DFT results

[mBEEF] rhombohedral CsErS2 [R-3m, No. 166] (remark: other calculations of this phase find no net moment): total magnetic moment = 3.0 μB per formula unit
[r2SCAN] orthorhombic W2MoMn3B4 [Amm2, No. 38]: net magnetic moment per formula unit = 0.00 μB
[PBE+U] orthorhombic K2VF7 [Pmmn, No. 59]: magnetic moment per formula unit = 0.00 μB
[r2SCAN+rVV10] cubic Sr6Sn2NF [Fm-3m, No. 225]: total spin moment = 0.00 μB/formula unit
[r2SCAN] orthorhombic Rb2NiP2 [Pmma, No. 51]: magnetic moment per formula unit = 0.00 μB
[r2SCAN] cubic magnesium nitride [Pn-3m, No. 224]: total spin moment per formula unit = 0.00 μB
[r2SCAN+rVV10] cubic K3SbTe3 [P213, No. 198]: total magnetic moment = 0.00 μB/formula unit
[PBEsol] monoclinic ThRu4As10P2 [C2/m, No. 12]: net moment per formula unit = 0.00 μB
[r2SCAN+rVV10] orthorhombic K2MnF8 [Pnma, No. 62] (remark: the magnetic order is undecided): magnetic moment = 1.00 μB per formula unit
[revPBE] orthorhombic VNbO4 [Imm2, No. 44] (remark: another spin order may be lower): net moment per formula unit = 2.00 μB
[r2SCAN+rVV10] trigonal Th2HfTe6 [P-31m, No. 162]: magnetic moment per formula unit = 0.00 μB
[rVV10] tetragonal C4H12F2CuN20 [P4nc, No. 104] (remark: another spin order may be lower): net magnetic moment per formula unit = 1.00 μB
[r2SCAN] trigonal Ba6NiGe14Si9O54 [P3, No. 143]: total magnetic moment per formula unit = 0.00 μB
[r2SCAN] Ba2Mn3ZnGe4 [P4/nmm]: net magnetic moment = 0.00 μB per formula unit
[optB86b-vdW] trigonal W4Sb2Se11 [P3, No. 143]: magnetic moment = 0.00 μB/formula unit
[r2SCAN+D4] orthorhombic Hg(SCN)Cl [Pnma, No. 62]: total spin moment per formula unit = 0.00 μB
[r2SCAN] tetragonal AgIn4F12 [I4/mmm, No. 139]: net moment = 0.00 μB/formula unit
[r2SCAN+D3(BJ)-ATM] tetragonal VRh2Ga [I4/mmm, No. 139]: net moment = 0.88 μB/formula unit
[r2SCAN+rVV10] orthorhombic PbCdSe2 [Pnma, No. 62]: total spin moment = 0.00 μB per formula unit
[PBE] tetragonal Co6Al2C [P4/mmm, No. 123] (remark: another spin order may be lower): net moment = 4.10 μB per formula unit
[r2SCAN] orthorhombic Al2VO4(PO4) [P21212, No. 18]: net magnetic moment per formula unit = 0.00 μB
[r2SCAN+rVV10] Cs3Ge5H [P63/mmc]: magnetic moment = 0.00 μB per formula unit
[PBE] SrCu4As2 [R-3m]: total spin moment = 0.00 μB per formula unit
[r2SCAN] monoclinic YPdRuO5 [P21/c, No. 14]: total magnetic moment = 0.00 μB/formula unit